Computed values

Within HSE06 + spin-orbit coupling, ordered Ge0.1875Si0.8125 (#1) is found to have a thermoelectric power of the undoped crystal at 600 K with density-of-states scattering of 19 μV/K and a thermoelectric power of the undoped crystal at 900 K with density-of-states scattering of 39 μV/K. Within r²SCAN, In2MgSc (#63) is found to have a hyperbolic bandwidth of 0.00 eV and an average interband ε₂ between 800 and 2500 nm of 37. Within r2SCAN+rVV10, PbCs4S3 (#4) is found to have an energy above the ground-state hull of 2 meV per atom, a cohesive energy Ec of 3.11 eV/atom, a volumetric mass density of 4.33 g/cm³ and a formation enthalpy with spin-orbit coupling of -1.162 eV/atom. ZnPtSr (#194) (on the lattice of BaPtZn) was studied in HSE12, where its calculated E_gap equals 0.0 eV.